Crystal	Space group	Case	Method	Remark	Result
(100) Pt2CoZr surface	I4/mmm, tetragonal	3.9 Å thick film	HSE	-	calculated band gap 0.00 eV
Zn11Mg3	Immm, orthorhombic	-	r²SCAN	-	volume 15.9 Å³/atom
NbVCN	P4/nmm, tetragonal	-	vdW-DF-C09	doubtful: it includes the strain energy of another functional's geometry	energy of formation -1.01 eV/atom
GaY3O6	Cmc21, orthorhombic	600 K	r²SCAN	-	frequency below which heat is carried (50%) 67 cm-1; frequency below which heat is carried (90%) 184 cm-1
amorphous Fe72B19Ta9	-	-	r²SCAN	a learned potential made the glass	density 8.72 g/cm³
La2OS2	P21/c, monoclinic	600 K	r²SCAN	-	lattice thermal conductivity (a) 1.6 W/(m K); lattice thermal conductivity (b) 1.9 W/(m K); lattice thermal conductivity (c) 1.8 W/(m K)
Cr(110)/B-terminated aluminium diboride-type TiB2(0001)	-	-	r²SCAN+rVV10	-	work of separation 5.16 J/m²; work of adhesion (at most twice the metal's surface energy) 5.16 J/m²; spacing 1.72 Å
CuAgS	Pnma, orthorhombic	-	r²SCAN	-	field gradient Vzz (S) 3.98 ×10²¹ V/m²; field gradient's asymmetry (S) 0.64; quadrupole coupling size (S) 6.67 MHz; highest NQR line (S) 3.56 MHz
HfZn2Ga	P4/mmm	-	r²SCAN	-	mean Bader basin volume (Hf) 14.6 Å³; mean Bader basin volume (Zn) 15.7 Å³; mean Bader basin volume (Ga) 17.9 Å³
PuLiKBr5	C2/c, monoclinic	-	r²SCAN+U	-	energy above hull 32 meV/atom; density 4.02 g/cm³
film of SixGe1−xO2 (x = 0.6) on GaN	-	-	r²SCAN with hybrid band edges	a learned potential made the glass; this method failed a lab check: barrier for electrons	electron barrier 2.502 eV
C13H14N4O3S	P-1, triclinic	-	r²SCAN + SOC	-	valence spin splitting 0.00 meV; valence spin splitting coefficient α 0.00 eV Å; conduction spin splitting 0.00 meV; conduction spin splitting coefficient α 0.00 eV Å